DFT results

## Gd2Zr2O7 (Fd-3m)
HSE06 with independent particles results
Abbe number on HSE06's bands: 42.5
electronic permittivity by independent particles on HSE06's bands: 3.98
absorption coefficient at 193 nm on HSE06's bands: 14.02 per μm